formula  space group  theory  spin-spiral energy gain over the lowest collinear state [meV per magnetic atom]  deviation from collinearity of the nearest mutually rotated spins in the spin spiral [degrees]  spin-spiral twist rate q [° per nm]
intermetallic La3Co2TlSn6  Cmmm, #65  r²SCAN  0.0  0.00  0